Simulation summary

Within r²SCAN, monoclinic PtMgCa2O6 (space group P21/c, No. 14) is found to have a rms displacement at 298 K (Ca, a) of 0.087 Å, a rms displacement at 298 K (Ca, b) of 0.082 Å, a rms displacement at 298 K (Ca, c) of 0.087 Å, a rms displacement at 298 K (Mg, a) of 0.073 Å, a rms displacement at 298 K (Mg, b) of 0.072 Å and a rms displacement at 298 K (Mg, c) of 0.071 Å.
Within r²SCAN, Cu3VTe3Se (space group R3m) is found to have a rms displacement at 298 K (Cu, c) of 0.121 Å, a rms displacement at 298 K (Cu, perpendicular to c) of 0.118 Å, a rms displacement at 298 K (V, c) of 0.092 Å, a rms displacement at 298 K (V, perpendicular to c) of 0.088 Å, a rms displacement at 298 K (Te, c) of 0.108 Å and a rms displacement at 298 K (Te, perpendicular to c) of 0.102 Å.
rhombohedral ZnLaSbS (space group R-3m, No. 166) was studied in r2SCAN+rVV10, where its rms displacement at 298 K (La, c) equals 0.104 Å, its rms displacement at 298 K (La, perpendicular to c) equals 0.096 Å, its rms displacement at 298 K (Zn, c) equals 0.130 Å, its rms displacement at 298 K (Zn, perpendicular to c) equals 0.125 Å, its rms displacement at 298 K (Sb, c) equals 0.098 Å and its rms displacement at 298 K (Sb, perpendicular to c) equals 0.104 Å.
Y2NBr2Cl (space group C2/m) was studied in r2SCAN+rVV10, where its rms displacement at 298 K (Y, a) equals 0.101 Å, its rms displacement at 298 K (Y, b) equals 0.081 Å, its rms displacement at 298 K (Y, c) equals 0.093 Å, its rms displacement at 298 K (N, a) equals 0.104 Å, its rms displacement at 298 K (N, b) equals 0.088 Å and its rms displacement at 298 K (N, c) equals 0.093 Å.
Fe2SeS3 (space group Pm) was studied in r²SCAN, where its rms displacement at 298 K (Fe, a) equals 0.052 Å, its rms displacement at 298 K (Fe, b) equals 0.054 Å, its rms displacement at 298 K (Fe, c) equals 0.051 Å, its rms displacement at 298 K (Se, a) equals 0.054 Å, its rms displacement at 298 K (Se, b) equals 0.055 Å and its rms displacement at 298 K (Se, c) equals 0.053 Å.
Within r2SCAN+U, monoclinic ZrNiBi2O6 (space group P21/c, No. 14) is found to have a rms displacement at 298 K (Bi, a) of 0.081 Å, a rms displacement at 298 K (Bi, b) of 0.084 Å, a rms displacement at 298 K (Bi, c) of 0.096 Å, a rms displacement at 298 K (Ni, a) of 0.072 Å, a rms displacement at 298 K (Ni, b) of 0.073 Å and a rms displacement at 298 K (Ni, c) of 0.070 Å.
monoclinic RbAgN2O6 (space group P21/c, No. 14) was studied in r²SCAN, where its rms displacement at 298 K (Rb, a) equals 0.153 Å, its rms displacement at 298 K (Rb, b) equals 0.154 Å, its rms displacement at 298 K (Rb, c) equals 0.166 Å, its rms displacement at 298 K (Ag, a) equals 0.179 Å, its rms displacement at 298 K (Ag, b) equals 0.158 Å and its rms displacement at 298 K (Ag, c) equals 0.188 Å.
Within r2SCAN+rVV10, orthorhombic BaOHI (space group Pnma, No. 62) is found to have a rms displacement at 298 K (H, a) of 0.227 Å, a rms displacement at 298 K (H, b) of 0.263 Å, a rms displacement at 298 K (H, c) of 0.210 Å, a rms displacement at 298 K (I, a) of 0.137 Å, a rms displacement at 298 K (I, b) of 0.146 Å and a rms displacement at 298 K (I, c) of 0.149 Å.